Calculated properties

dicalcium nitride (R-3m, #166), +1.5% biaxial strain in the (0001) plane by revPBE → resistivity times mean free path, ρλ (in the basal plane) 22.63 10⁻¹⁶ Ω m², resistivity times mean free path, ρλ (along c) 302.4 10⁻¹⁶ Ω m², energy relative to the unstrained cell 4.437 meV/atom, mean in-plane stress, positive in tension 1.893 GPa
ZrTiN2 (P-6m2, #187), on the lattice of ZrMoN2 by GGA-PBEsol → resistivity times mean free path, ρλ (in the basal plane) 16.06 10⁻¹⁶ Ω m², resistivity times mean free path, ρλ (along c) 7.310 10⁻¹⁶ Ω m²
body-centered cubic molybdenum, +0.8% biaxial strain in the (001) plane by PW91 → resistivity times mean free path, ρλ (in the basal plane) 6.134 10⁻¹⁶ Ω m², resistivity times mean free path, ρλ (along c) 6.099 10⁻¹⁶ Ω m², energy relative to the unstrained cell 3.112 meV/atom, mean in-plane stress, positive in tension 4.022 GPa
tantalum (Im-3m, #229), +1.5% biaxial strain in the (001) plane, other dimensions held by GGA-PBE → resistivity times mean free path, ρλ (in the basal plane) 4.487 10⁻¹⁶ Ω m², resistivity times mean free path, ρλ (along c) 4.315 10⁻¹⁶ Ω m², energy relative to the unstrained cell 10.28 meV/atom, mean in-plane stress, positive in tension 5.928 GPa
delta-TiCu by DFT-LDA → resistivity times mean free path, ρλ (in the basal plane) 4.545 10⁻¹⁶ Ω m², resistivity times mean free path, ρλ (along c) 7.679 10⁻¹⁶ Ω m²
Al3N2P (P3m1, #156) by GGA-PBEsol → resistivity times mean free path, ρλ (in the basal plane) 27.45 10⁻¹⁶ Ω m², resistivity times mean free path, ρλ (along c) 49.42 10⁻¹⁶ Ω m², Poisson's ratio (Hill average) 0.313, Vickers hardness (empirical estimate) 8.266 GPa, longitudinal speed of sound in a polycrystal 8.277 km/s, transverse speed of sound in a polycrystal 4.316 km/s
hexagonal niobium diboride by GGA-PBE → resistivity times mean free path, ρλ (in the basal plane) 6.204 10⁻¹⁶ Ω m², resistivity times mean free path, ρλ (along c) 6.047 10⁻¹⁶ Ω m²
HfNbC2 (P4/mmm, #123), on the lattice of TaNbC2 by GGA-PBEsol → resistivity times mean free path, ρλ (in the basal plane) 10.12 10⁻¹⁶ Ω m², resistivity times mean free path, ρλ (along c) 8.696 10⁻¹⁶ Ω m²
fluorite-type NbH2 (Fm-3m), +1.2% uniaxial strain along [001] by r²SCAN → resistivity times mean free path, ρλ (in the basal plane) 8.416 10⁻¹⁶ Ω m², resistivity times mean free path, ρλ (along c) 7.707 10⁻¹⁶ Ω m², energy relative to the unstrained cell 0.685 meV/atom, uniaxial stress, positive in tension 2.312 GPa
RuIrAgCu (P3m1, #156) by r²SCAN → resistivity times mean free path, ρλ (in the basal plane) 5.878 10⁻¹⁶ Ω m², resistivity times mean free path, ρλ (along c) 14.18 10⁻¹⁶ Ω m²
NbWCN (P3m1, #156) by r²SCAN → resistivity times mean free path, ρλ (in the basal plane) 21.12 10⁻¹⁶ Ω m², resistivity times mean free path, ρλ (along c) 22.09 10⁻¹⁶ Ω m²
hcp scandium, at 4.5 GPa by GGA-PBE → resistivity times mean free path, ρλ (in the basal plane) 13.20 10⁻¹⁶ Ω m², resistivity times mean free path, ρλ (along c) 4.921 10⁻¹⁶ Ω m²
SnCu2Sb (P-6m2) by GGA-PBEsol → resistivity times mean free path, ρλ (in the basal plane) 9.165 10⁻¹⁶ Ω m², resistivity times mean free path, ρλ (along c) 11.52 10⁻¹⁶ Ω m²
Ti2CuAl (I4/mmm) by r²SCAN → resistivity times mean free path, ρλ (in the basal plane) 6.419 10⁻¹⁶ Ω m², resistivity times mean free path, ρλ (along c) 10.14 10⁻¹⁶ Ω m²
rock-salt zirconium carbide (Fm-3m, #225), +3% biaxial strain in the (001) plane, other dimensions held by GGA-PBEsol → resistivity times mean free path, ρλ (in the basal plane) 29.68 10⁻¹⁶ Ω m², resistivity times mean free path, ρλ (along c) 33.38 10⁻¹⁶ Ω m², energy relative to the unstrained cell 38.95 meV/atom, mean in-plane stress, positive in tension 15.11 GPa
PtCu2 (P-3m1, #164) by GGA-PBEsol → resistivity times mean free path, ρλ (in the basal plane) 7.214 10⁻¹⁶ Ω m², resistivity times mean free path, ρλ (along c) 10.64 10⁻¹⁶ Ω m²